Simulation summary

| compound | symmetry | functional | remark | result |
|---|---|---|---|---|
| MnSe₂ (manganese diselenide) | P3̄m1, no. 164 | HSE06 hybrid DFT | - | total spin moment 3.00 μB/formula unit |
| InMg₃NaTe₅ | P2₁3, no. 198 | DFT (PBEsol) | - | magnetic moment per formula unit 0.00 μB |
| Al₂ScB₆ | P6/mmm, no. 191 | r2SCAN meta-GGA | - | net moment per formula unit 0.00 μB |
| PuPbBa₂O₆ | Fm3̄m, no. 225 | r2SCAN+U | - | net magnetic moment 4.0 μB/formula unit |
| SnNi₂Gd | Fm3̄m, no. 225 | r2SCAN meta-GGA | the magnetic order is undecided | total magnetic moment 0.00 μB per formula unit |
| Ni₂PtCo | R3̄m, no. 166 | r2SCAN+rVV10 | another spin order may be lower | total magnetic moment per formula unit 3.64 μ_B |
| SrScRuO6 | P312 | r2SCAN meta-GGA | - | magnetic moment 1.00 μB per formula unit |
| L21 InAu₂Ce | - | PBEsol+SOC | - | net moment 0.49 μB/formula unit |
| Fe₅Hf | F4̄3m, no. 216 | OFR2 | - | magnetic moment per formula unit 11.02 μB |
| MnTlBr₂Cl | P4/mmm, no. 123 | r2SCAN+U+rVV10 | - | net magnetic moment 0.00 μB per formula unit |
| FeVO₄·H₂O | P1̄, no. 2 | DFT (PBE) | - | magnetic moment 0.00 μB/formula unit |
| CaAl₂O₄ (monocalcium aluminate) | Fd3̄m, no. 227 | r2SCAN meta-GGA | - | magnetic moment 0.00 μB/formula unit |
| NiLu₂As₂ | P6₃/mmc, no. 194 | r2SCAN meta-GGA | - | magnetic moment per formula unit 0.00 μB |
| Mn₃Cd₂ZnTe₆ | P312, no. 149 | DFT (PBE) | not the ground state | net moment 14.06 μB/formula unit |
| FeBi | Cmcm | DFT (PBE) | not the ground state | net moment 0.00 μB/formula unit |
| C15 Mn₂Zr | Fd3̄m, no. 227 | DFT-LDA | - | magnetic moment 0.79 μB/formula unit |